Computed values

Within perturbation theory (r²SCAN), 2H-tin disulfide in No. 164 is found to have an ε$_{∞}$ (AMSET input) of 6.7.